DFT results

Task: estimate the r2SCAN+rVV10 result for PtY3Te (P21/m, monoclinic).
Answer: cell volume per atom 27.4 Å^3/atom